Within r2SCAN+rVV10, a random mixed crystal of ZrSe1.5S1.5 (space group P2_1/m, no. 11) is found to have a heat of mixing of 10.3 meV atom⁻¹, a regular solution parameter Ω of 0.055 eV per shared site, a volumetric mass density of 4.73 g/cm3 and a relative excess volume V^E/V_Vegard of 0.7 %.

tetragonal B2CrRu5Ta2 (space group P4/mbm, no. 127) was studied in r²SCAN, where its shear modulus of elasticity equals 159 GPa, its Young's modulus equals 401 GPa, its Poisson's ratio equals 0.27, its volumetric mass density equals 12.3 g/cm3, its inverse volume compressibility equals 285 GPa and its A_U equals 0.02.